{"formula": "MgZnSe2", "sg": "P-4m2", "xc": "r2SCAN+rVV10", "volume of the conventional unit cell (4 atoms) [Å³]": 96.80}